Simulation summary

alpha-AlO(OH), valence-band holes | HSE06 with spin–orbit coupling | thermoelectric power at 900 K and a carrier density of 1e+18 cm⁻³ 791 μV K⁻¹ | thermoelectric power at 900 K and a carrier density of 1e+19 cm⁻³ 593 μV K⁻¹ | thermoelectric power at 900 K and a carrier density of 1e+20 cm⁻³ 395 μV K⁻¹ | thermoelectric power at 900 K and a carrier density of 1e+21 cm⁻³ 207 μV K⁻¹
La5Cu2Ga5 intermetallic (C2/m) | DFT (r2SCAN) | La 5d PDOS at E_F (states/eV/La atom) 0.88 | La 4f PDOS at E_F (states/eV/La atom) 0.10 | Cu 3d PDOS at E_F (states/eV/Cu atom) 0.13 | Ga 4s PDOS at E_F (states/eV/Ga atom) 0.015 | Ga 4p PDOS at E_F (states/eV/Ga atom) 0.68
copper tungsten sulfide/PbFI bilayer | r2SCAN+rVV10 with HSE06 band edges | conduction-band offset (top layer minus the bottom layer) 0.288 eV
Ti5Pd3 intermetallic (P4/mmm) | DFT (r2SCAN) | bulk modulus B 152 GPa
K2CdSnS3Se (Cm) | DFT (PBEsol) | volume 28.3 Å^3/atom
LiBa4CuC2O10 (I-42m), uniaxial strain ε = +1.5% along [100] | DFT (PBEsol) | lowest optical-branch frequency at the BZ center (negative for an imaginary mode) 56.14 cm^-1
copper(I) bromide (110)/cadmium silicon arsenide (110) interface | hybrid DFT (HSE06) (remark: this method missed its lab check) | valence-band offset (film minus the substrate) -0.26 eV | conduction-band offset (film minus the substrate) 0.46 eV
AlGeO3 (P-31m) | hybrid DFT (HSE06) | calculated minimum direct band gap 5.04 eV | calculated E_g (with SOC) 5.04 eV
copper aluminum bromide CuAlBr4 (P-42c) | r2SCAN+rVV10 | electron eff. mass (ab plane) 0.34 m_0 | effective mass of electrons along the crystallographic c axis 0.32 m_0
Zr3SiO8 (I-42m), O vacancy, site 8i at 0.2 0.2 0.42, in the growth that favours it most | r2SCAN with HSE06 band edges | formation energy (charge +2, Fermi level at VBM) -6.36 eV | formation energy (charge +1, Fermi level at VBM) -1.98 eV | formation energy (charge 0, Fermi level at VBM) 1.59 eV | formation energy (charge -1, Fermi level at VBM) 6.66 eV | formation energy (charge -2, Fermi level at VBM) 12.12 eV
scandium manganese gold carbide Sc2MnAuC (P4/mmm) | hybrid DFT (HSE06) (remark: not the ground state) | S-wave velocity of the polycrystalline material 3.270 km s⁻¹ | Debye temperature from elastic constants 423.8 K
Cu2TiO4 (P-1) | DFT (r2SCAN) | density 4.84 g/cc | formation energy with respect to competing phases 103 meV per atom | cohesive energy 5.17 eV/atom